First-principles data

[MACE-MPA-0 (machine-learned potential)] body-centered cubic gold: volume of the unit cell = 36.42 Å³, number of atoms in the cell = 2, volume per atom = 18.21 Å³
[PBEsol] monoclinic Be4S3O (Cm): volume of the conventional unit cell = 195.5 Å³, number of formula units Z = 2
[r²SCAN] monoclinic ZrSi2O6 (C2/c): cell volume = 957.6 Å³, number of formula units Z = 8
[PBE] monoclinic lanthanum niobate (P2/c): cell volume V = 167.9 Å³, number of atoms in the cell = 12
[r²SCAN] rhombohedral TlInF6 (R-3): unit-cell volume (hexagonal axes, 24 atoms) = 360.1 Å³
[r²SCAN] tetragonal La2O2BrCl (P4mm): unit cell volume (6 atoms) = 124.4 Å³
[r²SCAN] monoclinic LiNi3O6 (C2/m): unit cell volume (Z = 2) = 198.8 Å³, volume per atom = 9.940 Å³
[r²SCAN] orthorhombic InAl2N3 (Cmc2_1): unit cell volume (Z = 4) = 286.3 Å³, volume per atom = 11.93 Å³
[r²SCAN] FeCo4Ga5 (P4/mmm): unit cell volume = 119.0 Å³, number of formula units Z = 1
[PBEsol] Li2NiTiS4 (P2/m): unit-cell volume = 121.3 Å³, number of formula units Z = 1, volume per atom = 15.16 Å³
[MACE-MPA-0 (machine-learned potential)] tetragonal InScNiO4 (I4mm): unit cell volume (Z = 2) = 164.3 Å³, volume per atom = 11.74 Å³
[PET-OMat-S (machine-learned potential)] double perovskite Ba2MnMoO6: volume of the conventional unit cell = 569.5 Å³, number of formula units Z = 4
[PBE] WCo2Al (P4/mmm): unit-cell volume (Z = 1) = 50.65 Å³
[r²SCAN] triclinic TlY2BiO7 (P-1): volume of the unit cell = 305.1 Å³, number of formula units Z = 2
[WC] Sr3Mg4Y (P4/mmm): volume of the conventional unit cell (8 atoms) = 261.4 Å³, volume per atom = 32.67 Å³
[optB86b-vdW] rhombohedral Sn3Se4 (R-3m): volume of the unit cell (hexagonal axes, Z = 3) = 554.0 Å³, volume per atom = 26.38 Å³
[MACE-MPA-0 (machine-learned potential)] monoclinic W2TiMoO8 (Cm) (remark: doubtful: it relaxed to a cell whose proportions differ from the given one's by over 8%): conventional cell volume (24 atoms) = 324.1 Å³
[r²SCAN] rhombohedral Sc16Ge15O50(CO6) (R-3m): unit cell volume (hexagonal axes, Z = 3) = 2627 Å³, volume per atom = 9.950 Å³
[PET-MAD-S 1.6 (machine-learned potential)] tetragonal VTa2Mo (P4/mmm): volume of the conventional unit cell = 65.63 Å³, number of formula units Z = 1
[PBE] orthorhombic FePd2Ge2 (Pmma): unit cell volume (Z = 2) = 161.0 Å³
[r²SCAN] hexagonal YV2B6 (P6/mmm): unit cell volume = 84.15 Å³, number of formula units Z = 1, volume per atom = 9.350 Å³
[r²SCAN] tetragonal LaPaSi2O8 (I-4m2): cell volume V (Z = 2) = 314.4 Å³, volume per atom = 13.10 Å³
[r2SCAN+rVV10] tetragonal CsLi2TeI (I4mm): unit cell volume (10 atoms) = 330.0 Å³
[PBEsol] rutile titanium dioxide: unit cell volume = 61.95 Å³, number of atoms in the cell = 6
[r²SCAN] hexagonal CaAl2Si2 (P6_3/mmc): cell volume = 211.4 Å³, number of atoms in the cell = 10
[rVV10] monoclinic KTlPdCl3Br (Pm): unit cell volume = 213.0 Å³, number of atoms in the cell = 7, volume per atom = 30.42 Å³
[PBEsol] monoclinic Ag2Zn8Ga (C2/m): unit cell volume = 327.9 Å³, number of formula units Z = 2
[r²SCAN] WNbO4 (Cmmm): unit cell volume (Z = 2) = 136.8 Å³, volume per atom = 11.40 Å³
[r²SCAN] monoclinic Pt2GaSn (P2_1/m): cell volume V (Z = 2) = 145.8 Å³
[PBEsol] trigonal Sc4Ga3AlN8 (P3m1): cell volume (16 atoms) = 202.3 Å³
[PBEsol] monoclinic AgAuAl2O4 (C2/m): cell volume V = 352.3 Å³, number of formula units Z = 4, volume per atom = 11.01 Å³
[r2SCAN+rVV10] rhombohedral indium gallium zinc oxide (R3m): unit cell volume (hexagonal axes, 21 atoms) = 242.6 Å³